Calculated properties

With HSE, we obtain for CrK2O4 (space group Pnma) a calculated minimum vertical gap between the valence and conduction bands of 4.52 eV and a calculated band gap with SOC of 4.52 eV.

Calculations on CrMgP2O7 (space group P21/c) with HSE yield a calculated minimum vertical gap between the valence and conduction bands of 4.13 eV.

Calculations on HfInCuSe2S (space group Cmcm) with HSE yield a calculated minimum vertical gap between the valence and conduction bands of 1.16 eV, a calculated band gap with SOC of 1.15 eV and a calculated min. direct gap (incl. SOC) of 1.15 eV.

With HSE06+D3, we obtain for pyrochlore Zr2La2O7 a calculated minimum vertical gap between the valence and conduction bands of 5.65 eV.